Simulation summary

Within MACE-MPA-0 (machine-learned potential), Al3GaO6 (space group R32) is found to have a conventional cell volume (hexagonal axes) of 543.0 Å³ and a number of atoms in the cell of 60.